Computed values

formula; symmetry; case; functional; c-axis lattice thermal conductivity at room temperature from the Boltzmann transport equation with r2SCAN+U [W/(m·K)]; observed
delafossite CuAlO2; #166; temperature: 300, grain: 20; r2SCAN+U; 69.67; thermal conductivity = 3.5 W/(m K) (delafossite, 298 K)